DFT results

tetragonal Ga₄SiGeS₂ (I4̄); MACE-MPA-0 (machine-learned potential); unit cell volume: 356.2 Å³; number of formula units Z: 2; volume per atom: 22.26 Å³
monoclinic CaP₄ (P2₁/c); PET-MAD-S 1.6 (machine-learned potential); unit cell volume (10 atoms): 231.7 Å³; volume per atom: 23.17 Å³